Simulation summary

Crystal  Space group  Case  Functional  Result  experiment
β-Ga2O3  C2/m  Fe on Ga's site next to Si on Ga's site  HSE06  E_b (Fe_Ga^• + Si_Ga^• ⇌ (Fe_Ga-Si_Ga)^••, positive = bound) -0.22 eV; E_b (Fe_Ga^× + Si_Ga^• ⇌ (Fe_Ga-Si_Ga)^•, positive = bound) 0.03 eV; E_b (Fe_Ga′ + Si_Ga^• ⇌ (Fe_Ga-Si_Ga)^×, positive = bound) 0.46 eV  -
Hf2ON2  P1  -  r2SCAN  electron effective mass at 14° from [10−1] 0.60 mₑ; effective mass of electrons (14° from the normal to the a–c plane) 0.69 mₑ; electron effective mass at 9° from [101] 0.83 mₑ  -
Sr3ScP3  P2_1/c  Li replacing Sr, Wyck. 4e, frac. coords 0.31 0.74 0.79, defect's lowest-energy growth limit  r²SCAN+rVV10 with HSE06 band edges  formation energy with the Fermi level at midgap 1.40 eV  -
Np (neptunium)  P4/nmm  -  PBEsol  volumetric mass density 22.26 g/cm^3; average nearest-neighbor distance ⟨d_NN⟩ 2.525 Å; a-axis length 4.558 Å; lattice parameter c 3.405 Å; shortest interatomic distance involving Np 2.525 Å  density = 19.36 g/cm³ (β, high-temperature phase), a = 4.9, c = 3.39 Å (β (Ad), form stable at 278-540 C)
Y2NiIr4Si3  P-4m2  193Ir Mössbauer parameters  r2SCAN  site-averaged isomer shift δ_IS (rel. to Ir metal) 0.73 mm/s  -
In3ZrSe6  P21/m  -  r²SCAN+rVV10  plasma energy 1.04 eV; root mean square (RMS) electron velocity on the Fermi surface 1.92 ×10⁵ m/s; resistivity–mean free path product (ρλ) 127 ×10⁻¹⁶ Ω m²; minimum unscreened plasma frequency 0.27 eV; highest plasma frequency ω_p in any direction 1.75 eV; figure of merit ρλ along the optimal transport axis 50.3 ×10⁻¹⁶ Ω m²  -
BaSr2As2  P-3m1  hole-type charge carriers  HSE06 with spin–orbit coupling  600 K Seebeck coefficient when doped to 1e+18 carriers per cubic centimeter 764 uV/K; 600 K Seebeck coefficient when doped to 1e+19 carriers per cubic centimeter 566 uV/K; 600 K Seebeck coefficient when doped to 1e+20 carriers per cubic centimeter 368 uV/K; 600 K Seebeck coefficient when doped to 1e+21 carriers per cubic centimeter 173 uV/K  -
W3SeS5  Cmc21  -  r²SCAN+rVV10  compression modulus 58 GPa  -
InP (indium phosphide)  -  O diffusing interstitially, neutral  RPA+ on r²SCAN's orbitals  three-dimensional diffusion barrier 2.25 eV  -
K2Se3 (potassium triselenide)  Cmc2_1  evaluated at temperature T = 300 K  r²SCAN+rVV10  median MFP of heat-carrying phonons 12 nm; median v_g of heat-carrying phonons 1.7 km s⁻¹; median relaxation time of heat-carrying phonons 6.2 ps  -
PtGeSe  Pca2_1  As replacing Se, optimal growth conditions for forming the defect  r²SCAN with HSE06 band edges  E_f(q = 0, E_F = E_VBM) 0.81 eV; E_f(q = -1, E_F = E_VBM) 0.82 eV  -
C8H14ClN3O4  P-1  -  r²SCAN+rVV10  enthalpy of formation -0.39 eV atom⁻¹  -